Calculated properties

Q: What does r²SCAN+rVV10 give for Y8P3Te4Se (R-3m)?
A: The states at the Fermi level per eV per atom of its element (Y 4d) is 0.53, the states at the Fermi level per eV per atom of its element (P 3p) is 0.049, the states at the Fermi level per eV per atom of its element (Te 5s) is 0.004, the states at the Fermi level per eV per atom of its element (Te 5p) is 0.075 and the states at the Fermi level per eV per atom of its element (Se 4p) is 0.048.

Task: estimate the PBEsol result for CsKS (P4₂/mmc, No. 131).
Answer: formation energy -1.03 eV per atom

Q: What does r²SCAN give for Cu₁₁Mg₄O₁₅ (Pm, No. 6)?
A: The distance to the next valence band of its spin is 0.03 eV.

Task: estimate the PBEsol result for W₂Al (P-3m1, No. 164).
Answer: elastic constant C13 123.1 GPa, elastic constant C33 473.6 GPa, elastic constant C44 80.43 GPa, Drude plasma energy (mean over directions) 6.072 eV, Drude plasma energy (in the basal plane) 6.337 eV and Drude plasma energy (along c) 5.506 eV

Q: What does r²SCAN give for YNiAg (Cmcm, No. 63)?
A: The bulk modulus is 88 GPa.

Q: What does HSE06 give for CaBiIrO6 (P-31c)?
A: The sizes of the largest moments within atomic spheres (Ir) is 1.05 μB and the sizes of the largest moments within atomic spheres (O) is 0.22 μB.

Task: estimate the r²SCAN result for Zr₆Ti₁₂O (R-3m, No. 166).
Answer: plasma frequency 2.47 eV, rms Fermi velocity 2.25 ×10⁵ m/s, resistivity times mean free path 19.2 ×10⁻¹⁶ Ω m², lowest plasma frequency 2.32 eV, highest plasma frequency 2.74 eV and resistivity times mean free path along best axis 15.0 ×10⁻¹⁶ Ω m²

Task: estimate the r²SCAN result for Sc₂Ru (I4/mmm, No. 139) (remark: metallic, and in good metals electrons carry most of the heat).
Answer: bulk over shear modulus 1.75, longitudinal sound speed 5.36 km/s, transverse sound speed 3.05 km/s, mean sound speed 3.39 km/s, Debye temperature 373 K and minimum lattice thermal conductivity 0.87 W/(m K)

Q: What does r²SCAN+U give for MoBO₃ (P6₃/m, No. 176)?
A: The free path beyond which half of the heat is carried at 300 K by the Boltzmann equation in r2SCAN+U is 73.6 nm and the share of the heat-carrying phonons' scattering that is by four-phonon collisions at 300 K by the Boltzmann equation in r2SCAN+U is 12.3 %.

Task: estimate the mBEEF result for LaCo2Al (R-3m) (on the lattice of LaPd2Al).
Answer: density of states within about 0.2 eV of the Fermi level 0.681 states/eV per atom, mean Fermi velocity 3.482 10⁵ m/s, spin polarisation near the Fermi level -7.50 % and largest spin moment on one atom 1.610 μB

Task: estimate the PBEsol result for La₂Sc₃ (R-3m, No. 166).
Answer: volume 27.2 Å³ per atom

Task: estimate the r²SCAN+rVV10 with HSE06 band edges result for K on Ba's site in rock-salt BaTe (Fm-3m) (remark: further charges may be stable).
Answer: zero phonon line (electron capture at charge 0) 2.11 eV

Q: What does r²SCAN+U give for Ta2VO6 (P-31m)?
A: The calculated least direct gap is 1.65 eV and the calculated band gap with spin-orbit coupling is 1.63 eV.

Task: estimate the LDA result for diamond cubic Si (Fd-3m).
Answer: electronic permittivity 13.3
Measurements on it find an electronic permittivity of 11.8 (square of refractive index, optical refractive index).

Q: What does r²SCAN give for CsKCl₂F₂ (I4mm, No. 107)?
A: The distance to the next valence band is 0.00 eV.

Q: What does r²SCAN give for Ba₃SnRuO₇ (I4mm, No. 107)?
A: The bulk modulus is 128 GPa.